- HgPb<sub>5</sub>S<sub>6</sub> (No. 164): MGGAC effective mass of electrons 0.22 mₑ